{"formula": "LaRh2Bi", "sg": "Pnma", "xc": "r2SCAN meta-GGA", "n(Bi 6s) per atom summed over filled states": 1.6, "normalized first moment of the occupied Bi 6s projected density of states about EF [eV]": -11.42, "n(Bi 6p) per atom summed over filled states": 3.2, "normalized first moment of the occupied Bi 6p projected density of states about EF [eV]": -3.42}
{"formula": "orthorhombic Er₂NiSn₆", "sg": "Cmmm", "case": "(130) face, without spin polarization", "xc": "r2SCAN meta-GGA", "work function [eV]": 4.37}
{"formula": "Rh5Zn4Ge", "sg": "P4/mmm", "xc": "r2SCAN meta-GGA", "width of the hyperbolic frequency range [eV]": 0.00, "mean ε2 over 800–2500 nm (interband only, no Drude term)": 27}
{"formula": "orthorhombic LaMnN₂", "sg": "Pmmn", "xc": "r2SCAN meta-GGA", "ΘCW [K]": -965}
{"formula": "Y2MgIn", "sg": "P4/mmm", "xc": "r2SCAN meta-GGA", "abs. cross section per particle volume (small sphere in water, 400–700 nm) [μm²/μm³]": 17, "abs. cross section per particle volume (small sphere in water, 700–1350 nm) [μm²/μm³]": 4.3}
{"formula": "monoclinic Tl₂CeSb₂Se₆", "sg": "C2/m", "xc": "r2SCAN+rVV10", "n(Tl 6s) per atom summed over filled states": 1.9, "band center ε_6s − E_VBM of occupied Tl states [eV]": -4.46, "n(Tl 6p) per atom summed over filled states": 1.0, "n(Ce 5d) per atom summed over filled states": 2.1, "n(Ce 4f) per atom summed over filled states": 1.0, "band center ε_4f − E_VBM of occupied Ce states [eV]": -0.91}
{"formula": "monoclinic MgAu₂SiSSe₃", "sg": "Cm", "xc": "MACE-MPA-0 (machine-learned potential)", "cell volume per atom [A^3/atom]": 24.8}
{"formula": "TaB₂ (0001)/cubic ZrO₂ (111) junction", "xc": "r2SCAN+rVV10", "shortest nearest-neighbour distance across the interface [angstrom]": 2.14, "dipole potential step across the interface [eV]": 1.05}
{"formula": "Sr2CuO2Br", "sg": "R-3m", "case": "N on O's site", "xc": "DD-RSH-CAM", "trap level Et − Ev (+1/0) [eV]": 1.65, "trap depth Ec − Et (+1/0) [eV]": 3.87, "trap level Et − Ev (0/−1) [eV]": 3.38, "trap depth Ec − Et (0/−1) [eV]": 2.14}
{"formula": "monoclinic KCN", "sg": "Cc", "xc": "r2SCAN meta-GGA", "electron effective mass at 6° from [101] [m₀]": 0.69, "me*[010] [m₀]": 0.76, "electron effective mass at 12° from [101̄] [m₀]": 2.2}
{"formula": "monoclinic Na₅ReO₆", "sg": "C2/m", "xc": "r2SCAN meta-GGA", "closest Re–O contact distance [angstrom]": 1.88, "closest Na–O contact distance [angstrom]": 2.28}
{"formula": "orthorhombic IrPtAl₂", "sg": "Pmmm", "xc": "DFT (PBEsol)", "incompressibility [GPa]": 224}